Q: What does EAM (force field) give for the Ni-Au compound Ni₂Au (C2/m)?
A: The incompressibility is 130 GPa.

Task: estimate the PET-OMat-S+D3(BJ) (machine-learned potential) result for SiGe₅N₈ (I4̄).
Answer: incompressibility 200 GPa

Q: What does DFT-r2SCAN give for TlSbSe₂ (P1̄)?
A: The incompressibility is 21 GPa.

Q: What does PET-MAD-S 1.6 (machine-learned potential) give for Lu2InN3 (P-3m1)?
A: The incompressibility is 175 GPa.

Task: estimate the DFT-PBEsol result for the Ti-Cu-In compound TiCu₂In (Fm3̄m) (same cell size and shape as TiCu₂Al).
Answer: incompressibility 213 GPa

Task: estimate the r2SCAN+rVV10 result for RbTlPbS₂ (rubidium thallium lead sulfide) (P2₁/m).
Answer: incompressibility 23 GPa

Task: estimate the DFT-PBEsol result for HfVB₂ (hafnium vanadium boride) (P4/mmm).
Answer: incompressibility 199 GPa

Q: What does DFT-PBEsol give for half-Heusler LiMgP?
A: The incompressibility is 56 GPa.

Q: What does DFT-PBEsol give for HfNbCSi (P4/mmm)?
A: The incompressibility is 182 GPa.

Task: estimate the DFT-PBEsol result for KTaO3 (Pm-3m) (at 4 GPa).
Answer: incompressibility 222 GPa
When KTaO3 (cubic perovskite, Pm-3m) at ambient pressure is measured, the bulk modulus is 235 GPa (adiabatic).

Task: estimate the PET-OMAD-S (machine-learned potential) result for the Ta-Pt-Al compound Ta₂PtAl₅ (P4/mmm).
Answer: incompressibility 145 GPa

Q: What does PBE+D3(BJ) give for GeSSe (P3m1) (-1% axial strain in the [0001] direction)?
A: The incompressibility is 41 GPa.